First-principles data

At the GGA-PBE level, Sc2Fe7P4 [Pmn21] shows a unit cell volume (Z = 2) of 325.3 Å³.
According to GGA-PBE, N3Ta2V [Pmn21] has a unit cell volume (Z = 2) of 123.1 Å³.
At the PET-MAD-S 1.6 (machine-learned potential) level, Pb2Mg2SnSe5 [R3m] shows a unit cell volume (hexagonal axes) of 1527 Å³ and a number of formula units Z of 6.
According to r2SCAN+rVV10, BiNaS2 [C2/c] has a unit cell volume (32 atoms) of 745.9 Å³.